## hexagonal Ti3Zr4 in P63/m
r2SCAN meta-GGA results
net moment: 0.00 μB/formula unit

## monoclinic FeVB2O6 in P2/c
r2SCAN+U results
total magnetic moment: 0.00 μB per formula unit

## orthorhombic Pd3CoAs2 in Ibam
r2SCAN meta-GGA results
net magnetic moment: 0.00 μB per formula unit

## tetragonal Ti2OI2 in I4/mmm
r2SCAN+rVV10 results
net magnetic moment: 0.00 μB per formula unit

## tetragonal Pt2Ti2La in I4/mmm
r2SCAN meta-GGA results
magnetic moment: 0.00 μB per formula unit

## tetragonal InPu in P4/mmm
HISS results
remark: other calculations of this phase find no net moment
net moment per formula unit: 5.62 μB

## tetragonal Ga2MnSe4 in I-42m
HSE06 hybrid DFT results
magnetic moment: 0.00 μB per formula unit

## rhombohedral perovskite NiPrO3
DFT (PBEsol) results
net magnetic moment: 1.90 μB per formula unit